DFT results

RbTe2Se6 in R-3m by LDA -> unit cell volume (hexagonal axes, Z = 6) 1785 Å³
strontium scandium hafnium oxide (SrSc2HfO6) in Imm2 by PBEsol -> volume of the conventional unit cell (Z = 2) 249.9 Å³
wurtzite HgSe in P63mc by LDA -> unit cell volume (Z = 2) 110.4 Å³
copper zinc oxide (CuZnO2) in P3m1 by PBE -> unit cell volume 48.40 Å³, number of formula units Z 1, volume per atom 12.10 Å³